Computed values

When electrons in tetragonal cesium magnesium hydride (Cs2MgH4) (I4/mmm) is calculated with r²SCAN+SOC, the Seebeck coefficient (1e+18 cm⁻³ doping, 300 K) is -513 μV K⁻¹, the Seebeck coefficient (1e+19 cm⁻³ doping, 300 K) is -317 μV K⁻¹, the Seebeck coefficient (1e+20 cm⁻³ doping, 300 K) is -141 μV K⁻¹ and the Seebeck coefficient (1e+21 cm⁻³ doping, 300 K) is -55 μV K⁻¹.